Within the study of a defect in DD-RSH-CAM (with r²SCAN's lattice and size correction), interstitial H in Ca5Ga6O14 [Cmc21] is found to have a defect's donor level by DD-RSH-CAM, below the conduction-band bottom of 1.27 eV, a defect's acceptor level by DD-RSH-CAM, above the valence-band top of 5.64 eV, a defect's deepest level by DD-RSH-CAM, from the nearer band edge of 1.27 eV and a formation energy of interstitial H⁺ at the valence-band top, from H2 gas, by DD-RSH-CAM of -4.23 eV.
Within the study of a defect in DD-RSH-CAM (with r²SCAN+rVV10's lattice and size correction), interstitial Al in Cd3BeTe4 [P-43m] is found to have a defect's donor level by DD-RSH-CAM, below the conduction-band bottom of 0.20 eV, a defect's acceptor level by DD-RSH-CAM, above the valence-band top of 2.30 eV and a defect's deepest level by DD-RSH-CAM, from the nearer band edge of 0.94 eV.